Simulation summary

AgMg4V3O12 (space group #122) by r2SCAN meta-GGA -> unit-cell volume 916.8 Å³, number of formula units Z 4
B1 AgBr by SCAN -> volume of the unit cell (8 atoms) 191.9 Å³
ScMg2Pt9 (space group #123) by r2SCAN meta-GGA -> cell volume (Z = 1) 184.2 Å³, volume per atom 15.35 Å³
Cu3SiO4 (space group #67) by r2SCAN+U -> unit cell volume (Z = 4) 401.9 Å³, volume per atom 12.56 Å³
ZrMnFeP2 (space group #22) by MACE-MPA-0 (machine-learned potential) -> unit-cell volume (Z = 4) 258.7 Å³
Sc4Bi3Te (space group #65) by PET-OMat-S (machine-learned potential) -> volume of the unit cell (16 atoms) 432.8 Å³, volume per atom 27.05 Å³
HgBe4Se2Te3 (space group #160) by SevenNet-0 (machine-learned potential) -> volume of the conventional unit cell (hexagonal axes, 30 atoms) 682.2 Å³
Ta3AlC2 MAX phase by PET-OMAD-S (machine-learned potential) -> unit-cell volume 156.9 Å³, number of atoms in the cell 12
GdSiO (space group #12) by SevenNet-0 (machine-learned potential) -> conventional cell volume 211.7 Å³, number of formula units Z 4, volume per atom 17.64 Å³
MgCdS2 (space group #122) by SevenNet-l3i5+D3(BJ) (machine-learned potential) -> unit cell volume 377.7 Å³, number of formula units Z 4
CaVO2Se (space group #38) by CHGNet 0.3.0 (machine-learned potential) -> unit cell volume (10 atoms) 163.8 Å³, volume per atom 16.38 Å³
CaGeAs2O8 (space group C2/m) by DFT (PBEsol) -> unit-cell volume (Z = 2) 298.7 Å³